DFT results

At the r2SCAN+rVV10 level, monoclinic BaSnS₂ [No. 6] (at 300 K) shows a frequency at which the normalised accumulated lattice thermal conductivity reaches 50% of 49 cm⁻¹ and a frequency at which the normalised accumulated lattice thermal conductivity reaches 90% of 112 cm⁻¹. According to r2SCAN+rVV10, PdPS [Pbcn] (at 600 K) has a frequency at which the normalised accumulated lattice thermal conductivity reaches 50% of 54 cm⁻¹ and a frequency at which the normalised accumulated lattice thermal conductivity reaches 90% of 126 cm⁻¹.